DFT results

At the DFT (r2SCAN) level, EuFe2P2 (space group I4/mmm, #139) shows a L* (CIELAB colour) of 77, a CIELAB a* of -3, a color parameter b* of 9 and a CIELAB chroma C* of 9.
At the r2SCAN+rVV10 level, AuIn5Te8 (space group C2) shows an Au root mean square displacement (1D RMSD) at 0 K of 0.049 Å, an In root mean square displacement (1D RMSD) at 0 K of 0.044 Å and a Te root mean square displacement (1D RMSD) at 0 K of 0.043 Å.
According to DFT (r2SCAN), ScPt5Ge (space group P4/mmm, #123) has a volume of 16.1 Å^3/atom.
According to DFT (r2SCAN), Hf2Pd6Au (space group C2/m) has a ħω_p (intraband, unscreened) of 3.55 eV, an unscreened plasma energy (minimum over polarisation directions) of 3.36 eV, an α_s (opaque sample) of 46 %, a luminous transmittance T_lum for a 10 nm thin film of 22 %, a width of the photon-energy range with hyperbolic dispersion of 0.00 eV and a mean interband ε″ (800–2500 nm) of 28.